Computed values

Calculations on Ba₄SbO₆ (space group No. 167) with PBEsol yield a C33 of 168.1 GPa, a C44 of 32.13 GPa, a νH of 0.308, an aggregate compressional wave velocity VP of 4.436 km/s, a transverse acoustic velocity vT in polycrystalline form of 2.336 km/s and a Debye temperature from elastic wave velocities of 296.1 K.

Calculations on Na₁₀O₃Cl₄ (space group No. 139) with r²SCAN yield a shear modulus of 22 GPa and a Young modulus of 55 GPa.

Calculations on NbRu₃ (space group No. 194) with HSE06 yield a frequency of the lowest Γ-point optical mode (negative values denote imaginary frequencies) of -56.27 cm^-1.

With PBEsol+SOC, we obtain for the (100) facet of SrAuCuGe₂ (space group No. 119) (t_film = 10.9 Å) an electron work function of 4.0 eV.

With r²SCAN, we obtain for Be2SiP2S (space group I-4m2) a density ρ of 2.43 g cm⁻³, a ΔE vs. competing phases of 24 meV atom⁻¹ and a cohesive energy (E_coh) of 4.35 eV atom⁻¹.

With WC, we obtain for YCu₃Ge (space group No. 99) (at the lattice parameters of YPt₃Ge) a mean density of states in a window of roughly ±0.2 eV centred on EF of 0.619 states/eV per atom.

With r²SCAN, we obtain for Y₅IrAu₂ (space group No. 55) a hyperbolic bandwidth of 0.00 eV and a mean imaginary part of the interband dielectric function from 800 to 2500 nm of 36.

Calculations on Ru substituting for Ir in CrIrGa2 (space group Fm-3m) (1 in 8) with PBEsol yield an a-axis lattice constant of 6.022 Å, an average distance from the dopant site to its 8 nearest neighbors of 2.585 Å and a ΔV_atom/V_atom of -0.261 %.

With HSE06, we obtain for RuNi₂Cu₂Al₅ (space group No. 38) a formation enthalpy of -0.6 eV atom⁻¹.

Calculations on the (110) surface of YSc2Pd3 (space group P4/mmm) (9.4 Å film) with HSE06 yield an electron work function of 3.3 eV.

With PBEsol, we obtain for In2GaAs2Sb (space group P3m1) (-0.8% uniaxial strain along [0001]) a mean density of states in a window of roughly ±0.2 eV centred on EF of 0.067 states/eV per atom, a total energy per atom referenced to zero strain of 0.505 meV atom⁻¹ and an axial stress under uniaxial loading (tensile positive) of -0.713 GPa.

With HSE06, we obtain for Y₃BiO₆ (space group No. 36) a calculated minimum direct band gap of 2.73 eV, a calculated E_gap with SO coupling of 2.36 eV and a calculated direct band gap with SOC of 2.36 eV.